First-principles data

Q: What does r2SCAN shifted to the HSE06 gap give for K2Ti2Sn2O7 (P-3m1, #164)?
A: The lowest photon energy with direct absorption coefficient α_dir ≥ 1 μm⁻¹ is 3.43 eV, the computed offset of the absorption onset above the band gap is 0.21 eV, the lowest photon energy with direct absorption coefficient α_dir ≥ 10 μm⁻¹ is 3.74 eV, the α_direct at λ = 589 nm is 0.00 per μm and the theoretical maximum power conversion efficiency of a 0.5 μm thick solar cell from direct absorption is 1.4 %.